{"compound": "monoclinic ThPN", "space_group": "P21/m", "method": "HSE06", "theoretical band gap Eg [eV]": 0.0}
{"compound": "rhombohedral BiLuO3", "space_group": "R3c", "method": "at 0 K, r2SCAN+D4", "max. clamped EO coefficient rij [pm/V]": 20.39, "max. n³r^S [pm/V]": 233.7, "constant-strain n³r normalised by the permittivity along the field for the most favourable direction [pm/V]": 7.87}
{"compound": "trigonal NiMgBiRbO6", "space_group": "P312", "method": "HSE06", "theoretical band gap Eg [eV]": 3.4}
{"compound": "CaPb3S4", "space_group": "Pm-3m", "method": "r2SCAN", "V/N [Å³/atom]": 26}